First-principles data

| Formula | Space group | Method | Result |
|---|---|---|---|
| RbCu3S2 | C2/m | r2SCAN | √⟨u_a²⟩ of S at 298 K 0.102 Å; root-mean-square displacement of sulfur atoms along b at 298 K 0.118 Å; √⟨u_c²⟩ of S at 298 K 0.121 Å |
| YCo2B2 | I4/mmm | r2SCAN | square root of the per-axis mean-square displacement (MSD) of Y at 298 K 0.066 Å; square root of the per-axis mean-square displacement (MSD) of Co at 298 K 0.055 Å; square root of the per-axis mean-square displacement (MSD) of B at 298 K 0.072 Å |
| LaMoN3 | P21/m | r2SCAN shifted to the HSE06 gap | principal index of refraction at λ = 589 nm with vibration direction 52° from c 2.79; refractive index n along [010] at λ = 589 nm 2.91; n(589 nm) at 33° from the a axis 2.95 |
| C3H8ClNO4 | P21/c | r2SCAN+rVV10 | electron m* at 3° relative to the c axis 0.88 m₀; electron effective mass at 3° from the normal to the bc plane 1.6 m₀; effective electron mass in the b direction 1.8 m₀ |
| BaGa2GeO6 | R-3 | PBEsol | c33 179.6 GPa; c44 24.49 GPa; Poisson's ratio (Voigt–Reuss–Hill average) 0.302; v_L (polycrystal) 5.783 km/s; transverse wave speed c_T in a polycrystalline solid 3.078 km/s; elastic-constant Debye temperature T_D 427.0 K |
| TlNp2Cl7 | C2/m | r2SCAN+U | depth of the opposite-spin VBM below the overall VBM 1.77 eV; opposite-spin conduction band edge above the CBM 0.62 eV |
| ScAlGe | I4/mmm | SG4 | formation energy per atom -0.66 eV per atom |
| RbLiZnPo2 | I-4m2 | r2SCAN+rVV10 | in-plane (ab) hole effective mass 0.72 m₀; m*_h,∥c 0.88 m₀ |